Calculated properties

According to r²SCAN, GaPr3C in Pm-3m, #221 has a conventional cell volume (Z = 1) of 127.5 Å³. According to PET-MAD-S 1.6 (machine-learned potential), marcasite-type RuSb2 in Pnnm has a conventional cell volume of 129.3 Å³, a number of formula units Z of 2 and a volume per atom of 21.56 Å³. At the PET-MAD-S 1.6+D3(BJ) (machine-learned potential) level, Al3Sc2YN6 in P2/m, #10 shows a conventional cell volume of 129.4 Å³ and a number of atoms in the cell of 12. According to r2SCAN+rVV10, Rb3AuSe2 in R-3c has a conventional cell volume (hexagonal axes) of 1373 Å³ and a number of formula units Z of 6. According to GGA-PBEsol, Al6Ru2Ta in Fmmm, #69 has a conventional cell volume (36 atoms) of 528.7 Å³ and a volume per atom of 14.69 Å³. At the HSE06+D3 level, In4Sb3P in Pmm2 shows a conventional cell volume of 248.0 Å³, a number of atoms in the cell of 8 and a volume per atom of 31.00 Å³. At the PET-MAD-S 1.6 (machine-learned potential) level, Sn2Ga in P2, #3 shows a conventional cell volume (Z = 4) of 295.6 Å³. According to PBE+D3(BJ), P in Cmce has a conventional cell volume (8 atoms) of 141.1 Å³ and a volume per atom of 17.64 Å³. According to PET-OMat-S (machine-learned potential), Ga2Cd2Ag2TeSe5 in P1, #1 has a conventional cell volume of 338.6 Å³ and a number of atoms in the cell of 12. According to SCAN+rVV10, SrHfO3 in C2/m has a conventional cell volume of 295.9 Å³ and a number of atoms in the cell of 20. According to SevenNet-0 (machine-learned potential), ZrBa2O2Se2 in I4/mmm, #139 has a conventional cell volume of 325.0 Å³ and a number of formula units Z of 2. According to LDA, r-boron nitride in R3m, #160 has a conventional cell volume (hexagonal axes) of 51.93 Å³ and a number of atoms in the cell of 6. At the GGA-PBEsol level, Pt3NiRh3 in Cmcm, #63 shows a conventional cell volume of 386.0 Å³ and a number of formula units Z of 4. According to r²SCAN, Zr2Hf2C in C2/m, #12 has a conventional cell volume of 191.8 Å³, a number of atoms in the cell of 10 and a volume per atom of 19.18 Å³. According to r²SCAN, tetragonal CsAuCl3 perovskite in I4/mmm has a conventional cell volume (20 atoms) of 608.6 Å³. According to GGA-PBEsol, Rb5CuO2Te in P4/mmm has a conventional cell volume of 287.1 Å³ and a number of atoms in the cell of 9.